Simulation summary

At the PET-MAD-S 1.6 (machine-learned potential) level, ordered In0.6Al0.4As [R-3m] shows a conventional cell volume (hexagonal axes, 30 atoms) of 630.8 Å³ and a volume per atom of 21.03 Å³.

At the DFT (LDA) level, the strontium aluminum oxide SrAlO3 [Pm-3m] shows a unit-cell volume of 52.71 Å³ and a number of formula units Z of 1.